Calculated properties

Sc3Rh2Ag (P4/mmm) / DFT-r2SCAN / V_zz(Rh): 0.47 ×10²¹ V/m² / quadrupole asymmetry parameter for rhodium: 0.00 / V_zz(Ag): 1.48 ×10²¹ V/m² / quadrupole asymmetry parameter for silver: 0.00
Sn3GaAu4Sr2 (P-4m2, no. 115) / DFT-r2SCAN / V_zz(Sr): 1.60 ×10²¹ V/m² / quadrupole asymmetry parameter for strontium: 0.34 / modulus of the strontium nuclear quadrupole coupling e²Qq/h: 11.8 MHz / highest ν_NQR(Sr): 1.95 MHz / V_zz(Ga): -3.53 ×10²¹ V/m² / quadrupole asymmetry parameter for gallium: 0.00
V8Mo (I4/mmm) / DFT-r2SCAN / V_zz(Mo): 2.44 ×10²¹ V/m² / quadrupole asymmetry parameter for molybdenum: 0.47 / modulus of the molybdenum nuclear quadrupole coupling e²Qq/h: 1.30 MHz / highest ν_NQR(Mo): 0.374 MHz
Pb3Te2Cl2 (C2/m, no. 12) / r²SCAN+rVV10 / V_zz(Te): -8.97 ×10²¹ V/m² / quadrupole asymmetry parameter for tellurium: 0.08 / V_zz(Cl): 3.79 ×10²¹ V/m² / quadrupole asymmetry parameter for chlorine: 0.30 / modulus of the chlorine nuclear quadrupole coupling e²Qq/h: 7.49 MHz / highest ν_NQR(Cl): 3.80 MHz
Au2TiZrGe4 (P4mm, no. 99) / DFT-r2SCAN / V_zz(Zr): 1.56 ×10²¹ V/m² / quadrupole asymmetry parameter for zirconium: 0.00 / modulus of the zirconium nuclear quadrupole coupling e²Qq/h: 6.66 MHz / highest ν_NQR(Zr): 2.00 MHz / V_zz(Ti): -1.18 ×10²¹ V/m² / quadrupole asymmetry parameter for titanium: 0.00
Na6ZnO4 (P63mc) / DFT-r2SCAN / V_zz(Zn): -0.78 ×10²¹ V/m² / quadrupole asymmetry parameter for zinc: 0.00 / modulus of the zinc nuclear quadrupole coupling e²Qq/h: 2.29 MHz / highest ν_NQR(Zn): 0.688 MHz
GaNiNd3S7 (P63, no. 173) / DFT-r2SCAN / V_zz(Ni): 1.06 ×10²¹ V/m² / quadrupole asymmetry parameter for nickel: 0.00 / modulus of the nickel nuclear quadrupole coupling e²Qq/h: 4.16 MHz / highest ν_NQR(Ni): 2.08 MHz / V_zz(Ga): -0.24 ×10²¹ V/m² / quadrupole asymmetry parameter for gallium: 0.00
MgFr2Te2 (Ibam, no. 72) / r²SCAN+rVV10 / V_zz(Fr): -7.87 ×10²¹ V/m² / quadrupole asymmetry parameter for francium: 0.56 / V_zz(Mg): -0.45 ×10²¹ V/m² / quadrupole asymmetry parameter for magnesium: 0.36 / modulus of the magnesium nuclear quadrupole coupling e²Qq/h: 2.15 MHz / highest ν_NQR(Mg): 0.628 MHz